DFT-r2SCAN predicts that La2Pd3ZnGa4 [P-4m2] has a reflectance (450 nm) of 50 %, a reflectance (550 nm) of 57 %, a reflectance (633 nm) of 65 % and a reflectance (650 nm) of 64 %. r2SCANh predicts that Bi2Mo2O9 [P2_1/c] has a formation energy of -1.82 eV per atom. r2SCAN+U predicts that MnP2O8 [C2/c] (at 600 K) has a median free path (heat carriers) of 13 nm, a median speed (heat carriers) of 3.5 km/s and a median lifetime (heat carriers) of 3.3 ps. r2SCAN+U+rVV10 predicts that NaCaVCl6 [P-31c] has a hole mass (in the ab plane) of 6.7 m_e and a hole mass (along c) of 26 m_e.